r²SCAN predicts that Fe2Sn2Sr [Pmmn, no. 59] has a plasma frequency of 2.19 eV, a rms Fermi velocity of 2.72 ×10⁵ m/s, a resistivity times mean free path of 31.1 ×10⁻¹⁶ Ω m², a lowest plasma frequency of 1.47 eV, a highest plasma frequency of 2.99 eV and a resistivity times mean free path along best axis of 18.5 ×10⁻¹⁶ Ω m².
r²SCAN predicts that Ir2TiV [P4/mmm, no. 123] has a plasma frequency of 4.80 eV, a rms Fermi velocity of 4.28 ×10⁵ m/s, a resistivity times mean free path of 10.4 ×10⁻¹⁶ Ω m², a lowest plasma frequency of 4.60 eV, a highest plasma frequency of 5.19 eV and a resistivity times mean free path along best axis of 9.27 ×10⁻¹⁶ Ω m².
r²SCAN predicts that Ir6NiW5 [Immm, no. 71] has a plasma frequency of 3.91 eV, a rms Fermi velocity of 4.04 ×10⁵ m/s, a resistivity times mean free path of 14.6 ×10⁻¹⁶ Ω m², a lowest plasma frequency of 2.96 eV, a highest plasma frequency of 4.86 eV and a resistivity times mean free path along best axis of 9.15 ×10⁻¹⁶ Ω m².
r²SCAN gives InNb2Ni2 [P4/mbm, no. 127] a plasma frequency of 2.47 eV, a rms Fermi velocity of 2.30 ×10⁵ m/s, a resistivity times mean free path of 20.8 ×10⁻¹⁶ Ω m², a lowest plasma frequency of 2.04 eV, a highest plasma frequency of 3.17 eV and a resistivity times mean free path along best axis of 12.8 ×10⁻¹⁶ Ω m².
r²SCAN predicts that Mn2Ni3Si [P63/mmc, no. 194] has a plasma frequency of 2.53 eV, a rms Fermi velocity of 2.33 ×10⁵ m/s, a resistivity times mean free path of 20.0 ×10⁻¹⁶ Ω m², a lowest plasma frequency of 2.50 eV, a highest plasma frequency of 2.60 eV and a resistivity times mean free path along best axis of 19.8 ×10⁻¹⁶ Ω m².
r²SCAN predicts that NaCuPaSe4 [P21/m] has a plasma frequency of 2.42 eV, a rms Fermi velocity of 6.63 ×10⁵ m/s, a resistivity times mean free path of 56.6 ×10⁻¹⁶ Ω m², a lowest plasma frequency of 0.08 eV, a highest plasma frequency of 4.18 eV and a resistivity times mean free path along best axis of 18.9 ×10⁻¹⁶ Ω m².
r²SCAN predicts that Al8Au4BaSi [P4mm, no. 99] has a plasma frequency of 4.33 eV, a rms Fermi velocity of 7.32 ×10⁵ m/s, a resistivity times mean free path of 20.3 ×10⁻¹⁶ Ω m², a lowest plasma frequency of 1.94 eV, a highest plasma frequency of 5.12 eV and a resistivity times mean free path along best axis of 14.7 ×10⁻¹⁶ Ω m².
r²SCAN predicts that AgNZr2 [Cmcm, no. 63] has a plasma frequency of 3.07 eV, a rms Fermi velocity of 3.97 ×10⁵ m/s, a resistivity times mean free path of 22.2 ×10⁻¹⁶ Ω m², a lowest plasma frequency of 2.42 eV, a highest plasma frequency of 3.39 eV and a resistivity times mean free path along best axis of 17.7 ×10⁻¹⁶ Ω m².
r²SCAN gives PtRuScY [F-43m, no. 216] a plasma frequency of 4.36 eV, a rms Fermi velocity of 6.20 ×10⁵ m/s and a resistivity times mean free path of 17.0 ×10⁻¹⁶ Ω m².
r²SCAN gives InZn2 [Fd-3m, no. 227] a plasma frequency of 10.81 eV, a rms Fermi velocity of 15.3 ×10⁵ m/s and a resistivity times mean free path of 6.65 ×10⁻¹⁶ Ω m².
r²SCAN+rVV10 predicts that Ag5Cl8 [C2/m, no. 12] has a plasma frequency of 1.46 eV, a rms Fermi velocity of 2.21 ×10⁵ m/s, a resistivity times mean free path of 57.8 ×10⁻¹⁶ Ω m², a lowest plasma frequency of 0.41 eV, a highest plasma frequency of 2.36 eV and a resistivity times mean free path along best axis of 23.3 ×10⁻¹⁶ Ω m².
r²SCAN predicts that Hg3Y [P63/mmc, no. 194] has a plasma frequency of 5.14 eV, a rms Fermi velocity of 7.22 ×10⁵ m/s, a resistivity times mean free path of 14.0 ×10⁻¹⁶ Ω m², a lowest plasma frequency of 5.05 eV, a highest plasma frequency of 5.19 eV and a resistivity times mean free path along best axis of 13.8 ×10⁻¹⁶ Ω m².
r²SCAN gives Pd9Sc2Ti [P4/mmm, no. 123] a plasma frequency of 3.70 eV, a rms Fermi velocity of 3.96 ×10⁵ m/s, a resistivity times mean free path of 16.7 ×10⁻¹⁶ Ω m², a lowest plasma frequency of 3.35 eV, a highest plasma frequency of 3.86 eV and a resistivity times mean free path along best axis of 16.0 ×10⁻¹⁶ Ω m².
r²SCAN gives Ir2MgZn6 [R-3m, no. 166] a plasma frequency of 3.66 eV, a rms Fermi velocity of 5.17 ×10⁵ m/s, a resistivity times mean free path of 20.9 ×10⁻¹⁶ Ω m², a lowest plasma frequency of 2.85 eV, a highest plasma frequency of 4.01 eV and a resistivity times mean free path along best axis of 18.7 ×10⁻¹⁶ Ω m².
r²SCAN predicts that BaCeS6Sn2 [Pmc21, no. 26] has a plasma frequency of 0.77 eV, a rms Fermi velocity of 1.99 ×10⁵ m/s, a lowest plasma frequency of 0.51 eV and a highest plasma frequency of 1.01 eV.
r²SCAN+rVV10 gives Bi3La2Y [I4/mmm, no. 139] a plasma frequency of 1.34 eV, a rms Fermi velocity of 4.94 ×10⁵ m/s, a resistivity times mean free path of 139 ×10⁻¹⁶ Ω m², a lowest plasma frequency of 1.31 eV, a highest plasma frequency of 1.41 eV and a resistivity times mean free path along best axis of 125 ×10⁻¹⁶ Ω m².
r²SCAN gives EuO6PtSr2 [P21/c, no. 14] a plasma frequency of 0.80 eV, a rms Fermi velocity of 0.84 ×10⁵ m/s, a resistivity times mean free path of 68.7 ×10⁻¹⁶ Ω m², a lowest plasma frequency of 0.64 eV, a highest plasma frequency of 0.94 eV and a resistivity times mean free path along best axis of 50.7 ×10⁻¹⁶ Ω m².
r²SCAN+rVV10 predicts that LiYbBi [P63mc] has a plasma frequency of 0.87 eV, a rms Fermi velocity of 2.05 ×10⁵ m/s, a resistivity times mean free path of 154 ×10⁻¹⁶ Ω m², a lowest plasma frequency of 0.73 eV, a highest plasma frequency of 0.93 eV and a resistivity times mean free path along best axis of 140 ×10⁻¹⁶ Ω m².
r²SCAN predicts that La2YGe2 [C2/m] has a plasma frequency of 1.10 eV, a rms Fermi velocity of 1.85 ×10⁵ m/s, a resistivity times mean free path of 82.4 ×10⁻¹⁶ Ω m², a lowest plasma frequency of 0.68 eV, a highest plasma frequency of 1.46 eV and a resistivity times mean free path along best axis of 46.3 ×10⁻¹⁶ Ω m².
r²SCAN+rVV10 gives InNa2NpSe4 [P2/m, no. 10] a plasma frequency of 1.56 eV, a rms Fermi velocity of 4.24 ×10⁵ m/s, a resistivity times mean free path of 89.7 ×10⁻¹⁶ Ω m², a lowest plasma frequency of 0.68 eV, a highest plasma frequency of 2.00 eV and a resistivity times mean free path along best axis of 49.1 ×10⁻¹⁶ Ω m².
r²SCAN predicts that FeRh2Zn [P4/mmm, no. 123] has a plasma frequency of 4.25 eV, a rms Fermi velocity of 5.09 ×10⁵ m/s, a resistivity times mean free path of 14.4 ×10⁻¹⁶ Ω m², a lowest plasma frequency of 3.69 eV, a highest plasma frequency of 5.19 eV and a resistivity times mean free path along best axis of 9.79 ×10⁻¹⁶ Ω m².
r²SCAN predicts that Ag3HfZn12 [P4/mmm, no. 123] has a plasma frequency of 5.74 eV, a rms Fermi velocity of 9.23 ×10⁵ m/s, a resistivity times mean free path of 14.5 ×10⁻¹⁶ Ω m², a lowest plasma frequency of 3.43 eV, a highest plasma frequency of 6.59 eV and a resistivity times mean free path along best axis of 11.2 ×10⁻¹⁶ Ω m².
r²SCAN predicts that AlHfRh [Pnma, no. 62] has a plasma frequency of 3.60 eV, a rms Fermi velocity of 4.23 ×10⁵ m/s, a resistivity times mean free path of 17.2 ×10⁻¹⁶ Ω m², a lowest plasma frequency of 2.80 eV, a highest plasma frequency of 4.02 eV and a resistivity times mean free path along best axis of 14.1 ×10⁻¹⁶ Ω m².
r²SCAN gives IrNi2 [P-3m1, no. 164] a plasma frequency of 6.67 eV, a rms Fermi velocity of 4.48 ×10⁵ m/s, a resistivity times mean free path of 6.09 ×10⁻¹⁶ Ω m², a lowest plasma frequency of 5.82 eV, a highest plasma frequency of 7.06 eV and a resistivity times mean free path along best axis of 5.50 ×10⁻¹⁶ Ω m².
r²SCAN gives Co4TaTi5 [P4/mmm, no. 123] a plasma frequency of 3.65 eV, a rms Fermi velocity of 3.30 ×10⁵ m/s, a resistivity times mean free path of 13.4 ×10⁻¹⁶ Ω m², a lowest plasma frequency of 2.71 eV, a highest plasma frequency of 4.04 eV and a resistivity times mean free path along best axis of 11.2 ×10⁻¹⁶ Ω m².
r²SCAN predicts that OSi10Sr10 [Immm, no. 71] has a plasma frequency of 1.65 eV, a rms Fermi velocity of 3.15 ×10⁵ m/s, a resistivity times mean free path of 59.8 ×10⁻¹⁶ Ω m², a lowest plasma frequency of 1.02 eV, a highest plasma frequency of 2.29 eV and a resistivity times mean free path along best axis of 32.8 ×10⁻¹⁶ Ω m².
r²SCAN+U+rVV10 gives Ag5Cl8Cu [I-4, no. 82] a plasma frequency of 0.90 eV, a rms Fermi velocity of 1.23 ×10⁵ m/s, a resistivity times mean free path of 82.4 ×10⁻¹⁶ Ω m², a lowest plasma frequency of 0.76 eV, a highest plasma frequency of 0.96 eV and a resistivity times mean free path along best axis of 74.0 ×10⁻¹⁶ Ω m².
r²SCAN gives Ca8RhZn2 [C2/m, no. 12] a plasma frequency of 2.49 eV, a rms Fermi velocity of 2.75 ×10⁵ m/s, a resistivity times mean free path of 24.5 ×10⁻¹⁶ Ω m², a lowest plasma frequency of 2.33 eV, a highest plasma frequency of 2.61 eV and a resistivity times mean free path along best axis of 22.0 ×10⁻¹⁶ Ω m².
r²SCAN predicts that IrNi2Rh9 [P4/mmm, no. 123] has a plasma frequency of 5.03 eV, a rms Fermi velocity of 3.59 ×10⁵ m/s, a resistivity times mean free path of 7.69 ×10⁻¹⁶ Ω m², a lowest plasma frequency of 3.24 eV, a highest plasma frequency of 5.72 eV and a resistivity times mean free path along best axis of 6.10 ×10⁻¹⁶ Ω m².
r²SCAN predicts that AlCu2Hf2InPt2 [P-4m2, no. 115] has a plasma frequency of 3.31 eV, a rms Fermi velocity of 4.35 ×10⁵ m/s, a resistivity times mean free path of 20.9 ×10⁻¹⁶ Ω m², a lowest plasma frequency of 3.11 eV, a highest plasma frequency of 3.41 eV and a resistivity times mean free path along best axis of 20.1 ×10⁻¹⁶ Ω m².
r²SCAN predicts that Hf2TiAu [P4/mmm] has a plasma frequency of 3.18 eV, a rms Fermi velocity of 2.94 ×10⁵ m/s, a resistivity times mean free path of 15.8 ×10⁻¹⁶ Ω m², a lowest plasma frequency of 2.54 eV, a highest plasma frequency of 3.46 eV and a resistivity times mean free path along best axis of 14.0 ×10⁻¹⁶ Ω m².
r²SCAN predicts that HfIn2Pd4Zr [P-6m2, no. 187] has a plasma frequency of 4.57 eV, a rms Fermi velocity of 5.03 ×10⁵ m/s, a resistivity times mean free path of 12.6 ×10⁻¹⁶ Ω m², a lowest plasma frequency of 3.99 eV, a highest plasma frequency of 4.83 eV and a resistivity times mean free path along best axis of 11.6 ×10⁻¹⁶ Ω m².